DFT-HSE06 gives triclinic CuV$_{2}$O$_{6}$ (space group P$\bar{1}$) a cell volume (9 atoms) of 118.3 Å³. DFT-PBEsol predicts that MgTiIrZn (space group F-43m) has a unit cell volume of 238.4 Å³, a number of atoms in the cell of 16 and a volume per atom of 14.90 Å³.